First-principles data

compound & symmetry & functional & result \\
\hline
Ga$_4$Mg$_4$Sr & P4$_2$/nmc, #137 & r2SCAN & DOS at E$_F$ 0.31 per eV per atom \\
Ca$_2$IrRhSn$_4$ & Amm2, #38 & r2SCAN & colour parameter L* 73; redness (a*) 1; CIELAB b* 0.00; C*$_{ab}$ 1 \\
AuORb$_4$ & Cmcm, #63 & r2SCAN+rVV10 & electric field gradient V$_{zz}$ at O -0.57 ×10²¹ V/m²; asymmetry parameter of the electric field gradient at O 0.28; magnitude of the O quadrupole coupling constant 0.355 MHz; highest nuclear quadrupole resonance frequency of oxygen 0.105 MHz \\
AgCa$_2$Cd & P4/mmm, #123 & PBEsol & theoretical band-gap energy 0.00 eV \\